Computed values

formula	space group	theory	result
Mn3Be2Si4	C2/c	r²SCAN	mean Bader charge (Mn) -0.48 e; mean Bader charge (Be) 1.46 e; mean Bader charge (Si) -0.37 e
HfRh6Al5	Cmmm	r²SCAN	mean Bader charge (Hf) 1.72 e; mean Bader charge (Rh) -1.92 e; mean Bader charge (Al) 1.96 e
AcVO4	I41/amd	r²SCAN	mean Bader charge (Ac) 2.38 e; mean Bader charge (V) 2.26 e; mean Bader charge (O) -1.16 e
Ba3PdIn	C2/m	r²SCAN	mean Bader charge (Ba) 0.97 e; mean Bader charge (Pd) -1.30 e; mean Bader charge (In) -1.52 e
Na2SnGe2O6(OH)2	P-1	r²SCAN	mean Bader charge (Na) 0.89 e; mean Bader charge (Sn) 2.63 e; mean Bader charge (Ge) 2.48 e; mean Bader charge (O) -1.32 e; mean Bader charge (H) 0.58 e
C34H31NO2	P1	r2SCAN+rVV10	mean Bader charge (C) 0.03 e; mean Bader charge (H) 0.08 e; mean Bader charge (O) -1.15 e; mean Bader charge (N) -1.34 e
layered perovskite Li2La2Ti3O10	-	r²SCAN	mean Bader charge (Li) 0.90 e; mean Bader charge (La) 2.18 e; mean Bader charge (Ti) 2.32 e; mean Bader charge (O) -1.31 e
YFe2GeSi	I4mm	r²SCAN	mean Bader charge (Y) 1.68 e; mean Bader charge (Fe) 0.10 e; mean Bader charge (Ge) -1.09 e; mean Bader charge (Si) -0.79 e
La3ZrPd12	P4/mmm	r²SCAN	mean Bader charge (La) 1.46 e; mean Bader charge (Zr) 1.81 e; mean Bader charge (Pd) -0.52 e
Ba8RhP3Br4	R-3m	r2SCAN+rVV10	mean Bader charge (Ba) 1.33 e; mean Bader charge (Rh) -1.60 e; mean Bader charge (P) -1.87 e; mean Bader charge (Br) -0.85 e
OsBr6Cl	C2/c	r2SCAN+rVV10	mean Bader charge (Os) 1.21 e; mean Bader charge (Br) -0.18 e; mean Bader charge (Cl) -0.11 e
AuVSe2	P63/mmc	r²SCAN	mean Bader charge (Au) 0.06 e; mean Bader charge (V) 1.32 e; mean Bader charge (Se) -0.69 e
K3Bi3ZrS8	R-3m	r2SCAN+rVV10	mean Bader charge (K) 0.82 e; mean Bader charge (Bi) 1.40 e; mean Bader charge (Zr) 2.21 e; mean Bader charge (S) -1.11 e
Sc2MgIn2	P4/mbm	r²SCAN	mean Bader charge (Sc) 1.41 e; mean Bader charge (Mg) 1.26 e; mean Bader charge (In) -2.04 e
TlPaNpO6	Imma	r²SCAN	mean Bader charge (Tl) 0.85 e; mean Bader charge (Pa) 3.01 e; mean Bader charge (Np) 2.87 e; mean Bader charge (O) -1.12 e
ordered Hf0.5Zr0.5NiPdIn	P-4m2	r²SCAN	mean Bader charge (Hf) 1.65 e; mean Bader charge (Zr) 1.62 e; mean Bader charge (Ni) -0.71 e; mean Bader charge (Pd) -1.10 e; mean Bader charge (In) 0.18 e
ordered Bi2Te1.5Se1.5	Cm	r2SCAN+rVV10	mean Bader charge (Bi) 0.94 e; mean Bader charge (Te) -0.43 e; mean Bader charge (Se) -0.82 e
SrPdAg2In	Imm2	r²SCAN	mean Bader charge (Sr) 1.41 e; mean Bader charge (Pd) -0.88 e; mean Bader charge (Ag) -0.42 e; mean Bader charge (In) 0.30 e
PdSb2S4	P21/c	r2SCAN+rVV10	mean Bader charge (Pd) 0.39 e; mean Bader charge (Sb) 1.23 e; mean Bader charge (S) -0.71 e
InSbBr4	C2/c	r2SCAN+rVV10	mean Bader charge (In) 0.76 e; mean Bader charge (Sb) 1.36 e; mean Bader charge (Br) -0.53 e
Co2Fe3Ti(PO4)6	R3	r2SCAN+U	mean Bader charge (Co) 1.66 e; mean Bader charge (Fe) 2.06 e; mean Bader charge (Ti) 2.48 e; mean Bader charge (P) 3.90 e; mean Bader charge (O) -1.47 e
Sr2RhZn3Sn4	P-4m2	r²SCAN	mean Bader charge (Sr) 1.40 e; mean Bader charge (Rh) -0.91 e; mean Bader charge (Zn) -0.17 e; mean Bader charge (Sn) -0.35 e
C9H14N2O4Pt	P-1	r2SCAN+rVV10	mean Bader charge (N) -1.03 e; mean Bader charge (H) 0.11 e; mean Bader charge (Pt) 0.78 e; mean Bader charge (C) 0.51 e; mean Bader charge (O) -1.20 e
SrMgGa3	Cmcm	r²SCAN	mean Bader charge (Sr) 1.35 e; mean Bader charge (Mg) 1.46 e; mean Bader charge (Ga) -0.94 e
Sc4ZnGa	P21/m	r²SCAN	mean Bader charge (Sc) 1.26 e; mean Bader charge (Zn) -2.53 e; mean Bader charge (Ga) -2.52 e
ZrRhPdCu	F-43m	r²SCAN	mean Bader charge (Zr) 1.74 e; mean Bader charge (Rh) -0.91 e; mean Bader charge (Pd) -0.79 e; mean Bader charge (Cu) -0.05 e
K2TiO3	Cmcm	r²SCAN	mean Bader charge (K) 0.84 e; mean Bader charge (Ti) 2.21 e; mean Bader charge (O) -1.30 e
Fe2Ir3	R-3m	r²SCAN	mean Bader charge (Fe) 0.60 e; mean Bader charge (Ir) -0.40 e
C11H8Cl3HgN3O	P-1	r2SCAN+rVV10	mean Bader charge (Hg) 0.93 e; mean Bader charge (C) 0.39 e; mean Bader charge (O) -1.21 e; mean Bader charge (N) -1.30 e; mean Bader charge (H) 0.15 e; mean Bader charge (Cl) -0.42 e
Ca2Pt7AlSi3	I-4m2	r²SCAN	mean Bader charge (Ca) 1.44 e; mean Bader charge (Pt) -1.23 e; mean Bader charge (Al) 2.03 e; mean Bader charge (Si) 1.23 e
FeCo2	I4/mmm	r²SCAN	mean Bader charge (Fe) 0.26 e; mean Bader charge (Co) -0.13 e
YScNi2Ga2	P-3m1	r²SCAN	mean Bader charge (Y) 1.71 e; mean Bader charge (Sc) 1.52 e; mean Bader charge (Ni) -0.98 e; mean Bader charge (Ga) -0.64 e